Calculated properties

HSE06 gives antisite indium on the copper sublattice in CuHfInS4 (Imma) (remark: further charges may be stable) a charge-state transition level (2+/+) referenced to the VBM of 1.26 eV, a charge-state transition level (2+/+) under the CBM of 0.04 eV, a charge-state transition level (+/0) referenced to the VBM of 1.29 eV and a charge-state transition level (+/0) under the CBM of 0.01 eV.
r²SCAN predicts that MnHfN2 (I41/amd) has a maximum local moment m_max of 3.88 μB, a magnetisation μ_0M of 1.16 T, an absolute spin polarisation at the Fermi level of 6 % and a FM stabilisation energy against the most favourable competing order of 13 meV per magnetic atom.
r²SCAN predicts that AlCa5NbO25Si5Ti3 (P-1) has a m*_DOS (electrons) of 3.0 m₀, an electron effective density of states (Nc) at 300 K of 1.3e+20 cm^-3, an energy distance from the lowest conduction band to the next of 0.02 eV, a hole eff. mass of 7.1 m₀, a m*_DOS,h of 7.4 m₀ and an effective density of states for holes at T = 300 K of 5e+20 cm^-3.
r²SCAN+rVV10 gives melt-quenched amorphous Zn0.63In0.37O1.19 (remark: a learned potential made the glass; this method failed its lab check; its conductivities tend to be low) a vibrational thermal conductivity at 600 K in the Allen–Feldman model of 0.828 W m⁻¹ K⁻¹.
r²SCAN predicts that CTi2 (Pnma) has a formation energy of -0.73 eV/atom.
HSE06 gives the (010) face of KO8PrS2 (P-1) (O-terminated, with O and K beneath, from the bulk band edges) (remark: 4f levels left out) a surface ionization potential of 8.44 eV.
r²SCAN gives O4PdTe (Pbcn) an electric field gradient V_zz at Te of -23.6 ×10²¹ V/m² and an EFG asymmetry parameter η at the Te site of 0.09.
HSE06 gives C2CoSc (Amm2) a bulk modulus of 195 GPa.
r²SCAN+rVV10 predicts that BiSe4Y5 (C2/m) has a modulus of rigidity (G) of 38.6 GPa, a Young's modulus of elasticity of 99.6 GPa, a negative ratio of transverse to axial strain of 0.29, a mass density of 6.42 g/cc, a bulk modulus of 79.2 GPa and an A_U of 2.8.
r²SCAN predicts that HfTi3 (P6/mmm) has a mass density of 7.16 g/cc, an energy relative to competing phases of 8 meV per atom, a cohesive energy per atom of 5.11 eV/atom and a DOS at the Fermi level of 0.61 per eV per atom.
LDA predicts that K2Se3Sn (P-1) (-1% biaxial strain parallel to (001)) has a calculated VBM–CBM gap of 1.53 eV.
r²SCAN+rVV10 predicts that P6/mmm TaB2(10-12) on a P4/nmm CaHI(001) substrate (remark: this method failed a lab check: work of separation) has an ideal work of separation of 0.58 J/m^2.
PBEsol predicts that Ge2Na2Se6Zn (I4/mcm) has a formation energy of -0.60 eV/atom.
PBE0 predicts that a boron–vacancy defect pair (B_Be–V_Be) in wurtzite BeO (remark: some electrons of B_Be–v_Be(-5) may be the host's own; B_Be–v_Be(-5) may not be converged) has an E_bind (energy cost of separating the pair) for (B_Be-V_Be)[5-] from B_Be[3-] + V_Be[2-] of -1.96 eV.
r²SCAN predicts that MgTi2 (I4/mmm) has a Ti quadrupolar coupling constant C_Q (absolute value) of 5.94 MHz and a highest Ti NQR frequency of 1.27 MHz.
r²SCAN shifted to the HSE06 gap predicts that Li2O6PdRh2 (C2/m) has a calculated onset–gap separation (E_onset − E_gap) of 0.05 eV, an absorption threshold for vertical transitions at α = 10 μm⁻¹ of 2.37 eV, an optical absorption coefficient for vertical transitions at a wavelength of 589 nm of 5.0 per μm and a η_max of an ideal 0.5 μm thick solar cell (direct transitions only) of 22.1 %.
r²SCAN+rVV10 shifted to the HSE06 gap gives O6PbV2 (C2/m) a long-wavelength limit of the optical refractive index n_∞ of 2.29, a high-frequency dielectric constant ε_∞ of 5.24, a refractive index at a wavelength of 589 nm of 2.41, a double refraction at long wavelengths of 0.217, a birefringence Δn at 589 nm of 0.262 and a V-number of 14.
r²SCAN+DMFT at 600 K with a fixed double counting, paramagnetic predicts that C3Hf2Mn4Zn3 (C2/c) (double counting: fixed, bands: r2scan, kelvin: 600) has a DMFT-calculated electronic gap of the paramagnet of 0.0 eV, a largest persistent on-site moment along one axis in the paramagnetic DMFT solution of 0.71 μB and a largest equal-time local moment along one axis in DMFT of 2.07 μB.
PBEsol predicts that FeSb2O6 (P-31m) has a density of states within about 0.2 eV of the Fermi energy of 0.487 states/eV per atom, a spin polarisation of the electronic states near the Fermi level of -96.18 %, a Hill-averaged shear modulus G_H of 60.38 GPa, a Young's modulus (Voigt–Reuss–Hill average) of 159.2 GPa, a C11 of 291.6 GPa and a C12 of 151.7 GPa.
r²SCAN predicts that Cu3SF2 (Imm2) has a Re(ε) at 633 nm of 4.2 and an imaginary permittivity ε″ at 633 nm of 3.3.
r²SCAN with HSE06 band edges gives Sr2CaO3 (P-3m1) (remark: only lower bounds) a p-type pinning level above the valence band edge of 0.15 eV and a depth of the n-type pinning level below E_C of -0.19 eV.
r²SCAN gives Co5GaMn4 (C2/m) a mass density of 8.49 g/cc, an energy relative to competing phases of 51 meV per atom, a cohesive energy per atom of 4.09 eV/atom and a DOS at the Fermi level of 0.66 per eV per atom.
r²SCAN+rVV10 predicts that Cl3KRbTl (P2_1/m) has an electric field gradient V_zz at Rb of -1.13 ×10²¹ V/m², an EFG asymmetry parameter η at the Rb site of 0.99, a Rb quadrupolar coupling constant C_Q (absolute value) of 3.64 MHz, a highest Rb NQR frequency of 2.09 MHz, an electric field gradient V_zz at K of -1.24 ×10²¹ V/m² and an EFG asymmetry parameter η at the K site of 0.02.
PBEsol+D3(BJ) predicts that a substitutional tin impurity at the gallium site (6-fold site) in Ga2GeO5 (Pnnm) (substitution level 1/8) (remark: doubtful: it includes the strain energy of another functional's geometry) has a ΔE_sub of 1.63 eV.
r²SCAN + spin-orbit coupling predicts that O12PdSr4Ti3 (P-1) (remark: The undoped crystal's own electrons and holes change the coefficient by 10 μV/K or more up to 10¹⁹ per cm³ at 900 K, and the second set's often at heavier doping and lower temperature too. Those values hang on the gap, and on giving electrons and holes the same relaxation time. r2SCAN usually makes a gap too narrow) has a Seebeck coefficient along the maximum-conductivity direction at zero doping and T = 600 K of -794 μV K⁻¹, a Seebeck coefficient along the maximum-conductivity direction at zero doping and T = 900 K of -539 μV K⁻¹, an intrinsic Seebeck coefficient along the second most conductive axis at 600 K of -795 μV K⁻¹, an intrinsic Seebeck coefficient along the second most conductive axis at 900 K of -539 μV K⁻¹ and a Seebeck coeff. (intrinsic, 3rd most conductive direction, 900 K) of -329 μV K⁻¹.
r²SCAN predicts that Cu3MnSe4 (I-42m) (T/K = 300) has a phonon frequency below which 50% of the heat is carried for a grain size of 100 nm of 39 cm^-1 and a phonon frequency below which 90% of the heat is carried for a grain size of 100 nm of 92 cm^-1.
r²SCAN+U predicts that FeLi2O8P2 (P-1) has an E above hull of 80 meV per atom and a mass density of 3.01 g/cc.
r²SCAN+U predicts that Fe3Mg3O16P4 (P1) has a formation energy of -2.54 eV/atom.
r²SCAN predicts that the (10-17) face of La2SbSe (R-3m) has an E_surf of 0.73 J/m^2.
r²SCAN predicts that double perovskite CaO6ReSr2 has a magnetization M of 0.10 Bohr magnetons per atom.
r²SCAN+rVV10 predicts that Fd-3m LaRu2(100) on a Cmc2_1 Ca3Ti2O7(100) substrate (remark: this method failed a lab check: work of separation) has an ideal work of separation of 1.86 J/m^2.
GW (G₀W₀@r²SCAN) predicts that YScO3 (Ibca) has a calculated VBM–CBM gap of 6.24 eV. As measured, YScO3 (amorphous) has a band gap of 6.0 eV (film).